Task: estimate the PBEsol result for InAl3N2As2 (space group P-4m2) (remark: doubtful: the gap is so narrow that the bands may be crossed or inverted).
Answer: calculated smallest direct gap 0.336 eV

When SiC (3C, F-43m) is measured, the smallest direct gap is 6.0 eV (298 K).
Task: estimate the LDA result for 6H-SiC (space group P63mc) (starting from P63mc structure 1).
Answer: calculated smallest direct gap 3.159 eV